Formula  Space group  Method  Result
rhombohedral Zr3Sn3N8  R-3m  GGA-PBEsol  conventional cell volume (hexagonal axes, 42 atoms) 562.2 Å³; volume per atom 13.39 Å³
hexagonal AuIn  P6_3/mmc  r²SCAN  volume of the unit cell (Z = 2) 89.49 Å³
orthorhombic Cd2SiO4  Imma  SevenNet-0 (machine-learned potential)  conventional cell volume (28 atoms) 346.2 Å³; volume per atom 12.37 Å³
Ta3NbW2C3  P3m1  HSE  volume of the unit cell 119.4 Å³; number of formula units Z 1